Compound; Symmetry; Method; Result
La3O2S; P-3m1; r²SCAN+rVV10+SOC; "volume of the conventional unit cell (Z = 1) 116.6 Å³; volume per atom 19.43 Å³"
NiSi; C2/m; DFT-r2SCAN; "volume of the conventional unit cell 99.21 Å³; number of formula units Z 4; volume per atom 12.40 Å³"
LiScAlBiO6; R3; DFT-r2SCAN; volume of the conventional unit cell (hexagonal axes, Z = 3) 328.8 Å³
La2NiRhGe6; Amm2; DFT-HSE06; "volume of the conventional unit cell (20 atoms) 383.0 Å³; volume per atom 19.15 Å³"
LiLa2AuO2Te2; P-4m2; DFT-r2SCAN; "volume of the conventional unit cell 174.2 Å³; number of formula units Z 1"
Ni2Al3; I4/mmm; r²SCAN+rVV10; volume of the conventional unit cell (Z = 2) 123.9 Å³
sodium zinc antimonide; Pnma; DFT-PBE; volume of the conventional unit cell (Z = 4) 290.0 Å³
Ba2PaN3; C2/m; DFT-r2SCAN; "volume of the conventional unit cell 467.0 Å³; number of atoms in the cell 24"